Simulation summary

r2SCAN predicts that Y2RuCu in P4/mmm has a ratio of absorption cross-section to particle volume for a small sphere suspended in water at wavelengths of 400 to 700 nm of 22 μm²/μm³ and a ratio of absorption cross-section to particle volume for a small sphere suspended in water at wavelengths of 700 to 1350 nm of 5.4 μm²/μm³.